Q: What does r²SCAN give for Mn13Fe3 (space group Amm2)?
A: The shortest Fe–Fe distance is 2.42 Å, the shortest Mn–Fe bond length is 2.54 Å and the shortest Mn–Mn distance is 2.60 Å.

Task: estimate the r2SCAN+rVV10 result for AgBr5K2Pb (space group Cmc21).
Answer: shortest Ag–Br bond length 2.59 Å, shortest Pb–Br bond length 2.99 Å and shortest K–Br bond length 3.25 Å

Q: What does r²SCAN give for Cr4ScTi (space group I-4m2)?
A: The shortest Cr–Cr distance is 2.47 Å, the shortest Ti–Cr bond length is 2.77 Å and the shortest Sc–Cr bond length is 2.89 Å.

Task: estimate the r2SCAN+U result for CrCu3O6 (space group R3).
Answer: shortest Cr–O bond length 1.76 Å and shortest Cu–O bond length 1.87 Å

Q: What does r2SCAN+rVV10 give for AuBrCl2Rb4 (space group I4/mmm)?
A: The shortest Rb–Au bond length is 3.35 Å, the shortest Rb–Br bond length is 3.35 Å and the shortest Rb–Cl bond length is 3.35 Å.

Task: estimate the r²SCAN result for Ag2AlMnS4 (space group I-4).
Answer: shortest Al–S bond length 2.26 Å, shortest Mn–S bond length 2.35 Å and shortest Ag–S bond length 2.53 Å

Q: What does r2SCAN+rVV10 give for SnS (tin monosulfide) (space group I4/m)?
A: The shortest Sn–S bond length is 2.57 Å.

Q: What does r2SCAN+rVV10 give for C7H12O6 (space group P21)?
A: The shortest H–O bond length is 0.98 Å, the shortest C–H bond length is 1.09 Å and the shortest C–O bond length is 1.21 Å.

Q: What does r2SCAN+U give for K2O7RaU2 (space group I4/mmm)?
A: The shortest U–O bond length is 1.97 Å, the shortest K–O bond length is 2.63 Å and the shortest Ra–O bond length is 3.00 Å.

Task: estimate the r²SCAN result for AsCdNTh (space group R-3m).
Answer: shortest Th–N bond length 2.30 Å and shortest Cd–As bond length 2.62 Å

Q: What does r2SCAN+rVV10 give for C10H10CdCl4N2 (space group C2/c)?
A: The shortest N–H bond length is 1.03 Å, the shortest H–C bond length is 1.08 Å, the shortest C–C distance is 1.38 Å, the shortest H–Cl bond length is 2.40 Å and the shortest Cd–Cl bond length is 2.58 Å.

Task: estimate the r²SCAN result for AgCl2Li (space group I-42d).
Answer: shortest Li–Cl bond length 2.36 Å and shortest Ag–Cl bond length 2.60 Å

Task: estimate the r²SCAN result for Nb5Zr (space group Cmmm).
Answer: shortest Nb–Nb distance 2.81 Å and shortest Zr–Nb bond length 2.94 Å

Q: What does r²SCAN give for FeRu5Zr6 (space group Immm)?
A: The shortest Zr–Fe bond length is 2.80 Å and the shortest Zr–Ru bond length is 2.81 Å.

Task: estimate the r2SCAN+rVV10 result for BaSrZnS3 (space group Pnma).
Answer: shortest Zn–S bond length 2.32 Å, shortest Sr–S bond length 3.04 Å and shortest Ba–S bond length 3.09 Å

Q: What does r2SCAN+U give for F5LuMn (space group C2/c)?
A: The shortest Mn–F bond length is 2.01 Å and the shortest Lu–F bond length is 2.11 Å.

Task: estimate the r²SCAN result for AuCaO6Pt2 (space group Cmmm).
Answer: shortest Au–O bond length 2.02 Å, shortest Pt–O bond length 2.02 Å and shortest Ca–O bond length 2.34 Å

Q: What does r²SCAN give for AgIn2 (space group I41/amd)?
A: The shortest Ag–In bond length is 2.99 Å.

Q: What does r2SCAN+rVV10 give for AuO4Se (space group P-1)?
A: The shortest Se–O bond length is 1.60 Å and the shortest Au–O bond length is 2.00 Å.

Q: What does r²SCAN give for HO8Se2Tl3 (space group Cm)?
A: The shortest H–O bond length is 1.03 Å, the shortest Se–O bond length is 1.62 Å and the shortest Tl–O bond length is 2.79 Å.

Q: What does r²SCAN give for Ba3Rh4Si16 (space group I4/mmm)?
A: The shortest Si–Si distance is 2.40 Å, the shortest Rh–Si bond length is 2.41 Å and the shortest Ba–Si bond length is 3.34 Å.

Q: What does r2SCAN+rVV10 give for K4Ru2OBr10 (space group I4/mmm)?
A: The shortest Ru–O bond length is 1.79 Å, the shortest Ru–Br bond length is 2.49 Å and the shortest K–Br bond length is 3.29 Å.

Q: What does r²SCAN give for Y2Ti4Co3N3 (space group C2/c)?
A: The shortest Ti–N bond length is 2.07 Å, the shortest Y–N bond length is 2.39 Å and the shortest Ti–Co bond length is 2.59 Å.

Task: estimate the r²SCAN result for O6Pd3PtRb2 (space group R-3m).
Answer: shortest Pd–O bond length 2.04 Å, shortest Pt–O bond length 2.05 Å and shortest Rb–O bond length 2.79 Å

Task: estimate the r²SCAN result for Ge2PtZr6 (space group P-62m).
Answer: shortest Zr–Pt bond length 2.70 Å and shortest Zr–Ge bond length 2.86 Å

Task: estimate the r²SCAN result for C2Nb3 (space group Fddd).
Answer: shortest Nb–C bond length 2.16 Å

Task: estimate the r2SCAN+rVV10 result for I6PbSr2 (space group C2/m).
Answer: shortest Pb–I bond length 3.24 Å and shortest Sr–I bond length 3.27 Å

Q: What does r²SCAN give for La11Mg9Pd4 (space group Cmmm)?
A: The shortest La–Pd bond length is 3.01 Å, the shortest Mg–Mg distance is 3.18 Å, the shortest Mg–Pd bond length is 3.18 Å and the shortest La–Mg bond length is 3.38 Å.

Task: estimate the r²SCAN result for ErLi2NdSe4 (space group P2/m).
Answer: shortest Li–Se bond length 2.82 Å, shortest Er–Se bond length 2.84 Å and shortest Nd–Se bond length 2.93 Å

Task: estimate the r2SCAN+rVV10 result for Y3HfSb5 (space group P63/mcm).
Answer: shortest Hf–Sb bond length 2.92 Å, shortest Sb–Sb distance 3.09 Å and shortest Y–Sb bond length 3.15 Å

Q: What does r²SCAN give for Al2Au3Cu (space group Imma)?
A: The shortest Au–Al bond length is 2.68 Å and the shortest Cu–Au bond length is 2.72 Å.

Task: estimate the r2SCAN+rVV10 result for AsPRb6 (space group P-6m2).
Answer: shortest Rb–As bond length 3.44 Å, shortest Rb–P bond length 3.44 Å and shortest Rb–Rb distance 3.50 Å